Computed values

[LDA] F₆MgTi (#225): unit cell volume (32 atoms) = 437.3 Å³, volume per atom = 13.66 Å³
[MACE-MPA-0 (machine-learned potential)] ordered K₀.₅Rb₀.₅AlO₂ (#82): cell volume = 249.6 Å³, number of atoms in the cell = 16
[GGA-PBEsol] HfPd₄Sb₄Ti₂ (#40): unit-cell volume = 931.9 Å³, number of atoms in the cell = 44
[PET-OMat-S (machine-learned potential)] HfNTi (#31): unit cell volume (Z = 2) = 84.07 Å³
[r2SCAN+rVV10] C₁₉H₁₈O₂ (#9): unit cell volume = 1384 Å³, number of formula units Z = 4
[r²SCAN] CaLaAlS4 (P21/m): cell volume V (Z = 2) = 329.8 Å³
[GGA-PBEsol] Hg₂Pt₃Tl (#191): conventional cell volume (Z = 1) = 124.3 Å³
[r²SCAN] cubic KNbO₃: volume of the conventional unit cell = 63.82 Å³, number of formula units Z = 1
[r²SCAN] Ge₅Si (#44): cell volume = 267.7 Å³, number of atoms in the cell = 12
[PET-MAD-S 1.6+D3(BJ) (machine-learned potential)] β-V2O5 (P21/m): cell volume V = 156.8 Å³, number of atoms in the cell = 14, volume per atom = 11.20 Å³
[r²SCAN] ordered Cd₀.₆Hg₀.₄S (#160): cell volume V (hexagonal axes) = 769.4 Å³, number of atoms in the cell = 30
[LDA] TiMo3C2N2 (P-3m1): conventional cell volume (Z = 1) = 78.03 Å³, volume per atom = 9.754 Å³